First-principles data

DFT (PBEsol) predicts that Fe2CoNiB2 in Cm, #8 (remark: another spin order may be lower) has a magnetic moment of 4.98 μB per formula unit. r2SCAN-L gives FePt6Au in P4/mmm a magnetic moment of 4.57 μB per formula unit. DFT (r2SCAN) predicts that LiAg3Ge2O6 in P63/mcm, #193 has a magnetic moment of 0.00 μB/formula unit. r2SCAN+rVV10 predicts that AlAsO4 in R32, #155 has a total spin moment of 0.00 μB/formula unit. DFT (r2SCAN) predicts that BaAgNi2F7 in Imma has a magnetic moment of 0.00 μB per formula unit. DFT (r2SCAN) gives Fe8N in I4/mmm a magnetic moment of 21.08 μB per formula unit. DFT (r2SCAN) predicts that Li3Ag3Sn2 in R3m has a magnetic moment of 0.00 μB/formula unit. r2SCAN+U gives TlFeO2 in R3, #146 a total magnetic moment per formula unit of 0.00 μB. DFT (PBEsol) predicts that Ni2Ag3 in R-3m, #166 (remark: doubtful) has a net magnetic moment of 0.43 μB per formula unit. DFT (PBEsol) predicts that MgCdCu4O6 in Cm, #8 has a magnetic moment per formula unit of 0.00 μB. HSE06+D3 predicts that MgB4 in Pnma, #62 has a magnetic moment per formula unit of 0.00 μB. DFT-LDA predicts that VNbO4 in Cmmm, #65 (remark: other calculations of this phase find no net moment) has a net moment per formula unit of 1.78 μB. r2SCAN-L predicts that BaV2PbO6 in P4/mmm, #123 (remark: another spin order may be lower) has a magnetic moment of 1.99 μB/formula unit. DFT (r2SCAN) predicts that Hf2Ta5Fe6 in R-3m, #166 has a total spin moment of 0.00 μB/formula unit. BEEF-vdW gives La3Fe2Sb3O14 in R-3m, #166 (remark: another spin order may be lower) a total magnetic moment of 8.00 μB per formula unit. optB86b-vdW gives L21 Ni2TiSn a total spin moment per formula unit of 0.00 μB. DFT (r2SCAN) gives ZrCo2Ga Heusler alloy (remark: other calculations of this phase find no net moment) a total moment μ_tot of 1.02 μB per formula unit. DFT (r2SCAN) gives Hf6RuBi2 in P-62m, #189 a magnetic moment of 0.00 μB/formula unit. DFT (PBEsol) predicts that Co4Rh in I4/m, #87 has a total magnetic moment of 7.45 μB per formula unit. r2SCAN+rVV10 predicts that K2TlBi in Fm-3m, #225 has a magnetic moment of 0.00 μB per formula unit. DFT (r2SCAN) gives LuFeO3 in R3c, #161 a magnetic moment of 0.00 μB/formula unit. r2SCAN+rVV10 predicts that HfRu2Se6 in P3m1 has a total magnetic moment per formula unit of 0.00 μB. DFT (r2SCAN) gives Sc4V23GaGe24 in C2 a total spin moment per formula unit of 0.28 μB. MVS gives ScMnGe in Pnma, #62 a total moment μ_tot of 0.00 μB per formula unit. DFT (r2SCAN) predicts that Nb5GeB2 in I4/mcm has a total moment μ_tot of 0.00 μB per formula unit. DFT (r2SCAN) predicts that Pd2Bi2Sb in R3m, #160 has a total magnetic moment of 0.00 μB/formula unit. revPBE gives Ni2In-type Mn2Sn (remark: other calculations of this phase find no net moment) a total moment μ_tot of 5.81 μB per formula unit. PBE+D3(BJ) predicts that LiV3Se6 in P-3m1, #164 (remark: another spin order may be lower) has a total spin moment of 0.71 μB per formula unit. DFT (r2SCAN) predicts that SrCa2Ni9 in R-3m, #166 has a total spin moment of 3.09 μB per formula unit. DFT (r2SCAN) predicts that alpha′-CoFe has a magnetic moment of 4.88 μB/formula unit. DFT (r2SCAN) gives V4CNH2 in P2/c, #13 a total moment μ_tot of 0.00 μB per formula unit. r2SCAN+rVV10 predicts that NdOF in Pnma (remark: 4f moments left out) has a magnetic moment of 0.00 μB per formula unit.